First-principles data

Crystal & Symmetry & Case & Theory & Remark & Result \\
\hline
MgCu2HfTe4 & I-42m & -2% biaxial strain in the (001) plane & r²SCAN & - & volume 29.4 Å³ per atom \\
Ag2MgSnS4 & #111 & N on the S site, at the chemical potential limit most favorable to the defect & r2SCAN with HSE06 band edges & - & E_f(q = +1, E_F = E_VBM) 4.34 eV; E_f(q = 0, E_F = E_VBM) 3.44 eV; E_f(q = -1, E_F = E_VBM) 4.34 eV \\
SrAcMo2O8 & #119 & - & r2SCAN+U & - & nearest-neighbour bond length d(Mo–O) 1.77 Å; nearest-neighbour bond length d(Ac–O) 2.51 Å; nearest-neighbour bond length d(Sr–O) 2.55 Å \\
Li3CeU3Se8 & #166 & - & r2SCAN+rVV10 & - & μ_0M_s 0.27 T; P(E_F) 100 % \\
(NH4)2FeCl5·H2O & Pnma & - & HSE & - & calculated E_gap 3.06 eV \\
VCu3 & #194 & - & PET-OMat-S (machine-learned potential) & not the ground state & polycrystalline shear modulus in the Voigt-Reuss-Hill approximation 49.34 GPa; Hill Young's modulus E_H 130.3 GPa; relative total energy (Fm-3m phase taken as zero) 50.60 meV atom⁻¹; Hill-averaged Poisson ratio 0.320; isotropic aggregate V_P 4.821 km/s; transverse elastic wave velocity in the polycrystal 2.479 km/s \\
Ba2HfS4(001) on top of calcium telluride (100) & - & - & r2SCAN+rVV10 with HSE06 band edges & - & valence band offset (Ba2HfS4 relative to CaTe) -1.17 eV; conduction band offset (Ba2HfS4 relative to CaTe) -1.58 eV \\
lithium hexatitanate (Li2Ti6O13) & #12 & (0 1 0) facet, outermost layer Li2Ti6O13, subsurface Li2Ti6O13, from the bulk band edges & HSE & - & VBM depth below vacuum 7.99 eV \\
bismuth pentafluoride (BiF5) & #87 & (1 0 0) facet, outermost layer F, subsurface F, from the bulk band edges & r2SCAN+rVV10 & - & E_vac − E_CBM 8.29 eV \\
Ba3CaU2S9 & #164 & - & r2SCAN+rVV10 shifted to the HSE06 gap & - & long-wavelength index of refraction 2.47; clamped-ion dielectric permittivity ε(∞) 6.10; index of refraction n for 589 nm light 2.79; optical anisotropy Δn in the long-wavelength limit 0.004; birefringence Δn at 589 nm 0.052; direct-transition absorption onset at α = 1 × 10⁴ cm⁻¹ 2.35 eV \\
Zr3Si2 & #127 & - & r²SCAN & - & volume 18.7 Å³ per atom \\
Mn2Co3Zn & #65 & - & r²SCAN & - & CIE 1976 lightness 75; a* value 0.00; CIE b* -5; C*_ab 5 \\